First-principles data

When ThCr2Si2-type ErFe2Ge2 [I4/mmm] is calculated with HSE06, the magnetic moment is 5.36 μB/formula unit.
When V$_{4}$SiS$_{8}$ [F$\bar{4}$3m, no. 216] is calculated with LDA, the net moment is 0.09 μB/formula unit.
We ran r2SCAN on BaSr$_{2}$V$_{6}$O$_{18}$ [C222, no. 21] and found that its total spin moment is 0.00 μB/formula unit.
We ran r2SCAN on Cu$_{2}$InGaSe$_{4}$ [I$\bar{4}$, no. 82] and found that its total magnetic moment is 0.00 μB per formula unit.
When Mn2OsSi [Pmmm] is calculated with OFR2 (remark: doubtful; another spin order may be lower), the total magnetization per formula unit is 2.01 Bohr magnetons.
We ran r2SCAN on α-cesium hydrogen difluoride [I4/mcm, no. 140] and found that its magnetic moment is 0.00 μB per formula unit.
When CdCl2-type nickel(II) chloride is calculated with LDA (VWN) (remark: other calculations of this phase find no net moment), the total spin moment per formula unit is 2.00 μB.
We ran r2SCAN on Nd$_{3}$Dy(BO$_{3}$)$_{4}$ [Pm, no. 6] (remark: 4f moments left out) and found that its total magnetic moment is 0.00 μB per formula unit.
We ran r²SCAN+rVV10 on K3Pu2SbTe6 [C2/m] and found that its magnetic moment is 0.00 μB per formula unit.
We ran r²SCAN+rVV10 on SnSO4 [Pnma] and found that its total magnetic moment is 0.00 μB/formula unit.
We ran r2SCAN on Zr$_{4}$Pb$_{2}$C$_{3}$ [R$\bar{3}$m, no. 166] and found that its net moment is 0.00 μB/formula unit.
We ran HSE06 on Ra$_{3}$In$_{2}$(PO$_{4}$)$_{4}$ [P2$_{1}$/c, no. 14] and found that its total spin moment per formula unit is 0.00 μB.
We ran PBEsol on KY$_{2}$CuS$_{4}$ [Cmcm, no. 63] and found that its magnetic moment per formula unit is 0.00 μB.
When Zr$_{2}$Sn$_{5}$Te$_{2}$ [I4/mmm, no. 139] is calculated with r2SCAN, the net moment per formula unit is 0.00 μB.
We ran r2SCAN on Cr$_{5}$MnO$_{12}$ [C2, no. 5] (remark: another spin order may be lower) and found that its total magnetic moment is 13.00 μB per formula unit.
We ran PBE on Nb9Co4Ge [I4/mcm] and found that its magnetic moment per formula unit is 0.00 μB.